Al5P3Se3 (No. 25) was studied in SCAN+rVV10, where its ΔHf equals -0.84 eV/atom.